According to r²SCAN, Cl at an interstitial site (Cl$_{\mathrm{i}}$) in Hf$_2$GaC (space group P6$_3$/mmc, No. 194) (remark: with one Ga atom pushed out of its site, with the framework broken) has an E$_{bind}$ (single Cl interstitial) of 0.84 eV.